Computed values

zinc nitrate [R3̄] by HSE06+D3 => total spin moment per formula unit 0.00 μB
Ba₂S₆SiV [P3̄m1] by AM05 (remark: another spin order may be lower) => magnetic moment per formula unit 1.01 μB
V2NiPt6 [Fmmm] by r2SCAN => total magnetic moment per formula unit 3.03 μB
CdMnSnO4 [P4122] by HSE06 => total magnetic moment 0.00 μB per formula unit
In₂NY₆ [Fm3̄m] by r2SCAN+rVV10 => net moment 0.00 μB per formula unit
HfNi5 [F-43m] by rVV10 => magnetic moment per formula unit 0.00 μB
Cu₄GaInMnZn [P4/mmm] by PBEsol (remark: another spin order may be lower) => total spin moment per formula unit 3.35 μB
As₂Na₂Ti [Ibam] by r2SCAN+rVV10 => magnetic moment 0.00 μB per formula unit
CsNaMnI4 [I222] by r2SCAN+U+rVV10 (remark: the magnetic order is undecided) => magnetic moment per formula unit 5.00 μB
LiTe₆Ti₃ [P3̄m1] by r2SCAN+rVV10 (remark: the magnetic order is undecided) => magnetic moment 0.99 μB per formula unit
AuCs₂P₇ [P1] by r2SCAN+rVV10 => net moment per formula unit 0.00 μB
Rh2CoAl2 [I4/mmm] by PBEsol (remark: another spin order may be lower) => magnetic moment 2.22 μB/formula unit
CoCuSi₄ [R3̄m] by PBEsol => total spin moment per formula unit 0.00 μB
CrIn₃S₈Zr₃ [P2₁/m] by r2SCAN => total spin moment per formula unit 0.00 μB
FeNiRh [I4mm] by BLYP => magnetic moment 3.42 μB per formula unit
AsCu₃Ga₂P₁₂Si₅Zn [P1] by r2SCAN => net moment per formula unit 0.00 μB
CN₂Ta₂Ti [P3m1] by mBEEF (remark: another spin order may be lower) => net moment 0.72 μB/formula unit
titanium nitride [P6₃/mmc] by r2SCAN => magnetic moment per formula unit 0.00 μB
Ca3TiO5 [P63/mmc] by r2SCAN => total spin moment per formula unit 0.00 μB
GaInMg₂Sc₂ [P6̄m2] by r2SCAN => total spin moment 0.20 μB per formula unit
F₄MnNa₂O [P4/m] by r2SCAN+U => magnetic moment per formula unit 0.00 μB
HoRh2B2C [I4/mmm] by PBEsol (remark: not the ground state) => net magnetic moment 3.83 μB per formula unit
TiTaVCr3 [R3m] by r2SCAN => net moment 0.00 μB per formula unit
GdO₁₆V₄Y₃ [C222] by r2SCAN+U (remark: the magnetic order is undecided) => magnetic moment per formula unit 7.00 μB